DFT results

DFT-PBEsol gives BaHBr2 [Pm] a unit cell volume of 233.4 Å³ and a number of atoms in the cell of 8. DFT-PBEsol predicts that Mo5VSi2 [P-4m2] has a unit cell volume (Z = 1) of 112.6 Å³ and a volume per atom of 14.08 Å³. DFT-r2SCAN gives InSn2Ni3 [Cmcm] a volume of the unit cell (24 atoms) of 410.9 Å³ and a volume per atom of 17.12 Å³. DFT-r2SCAN predicts that PdGd2BaO5 [P4/mbm] has a unit cell volume of 256.9 Å³ and a number of atoms in the cell of 18.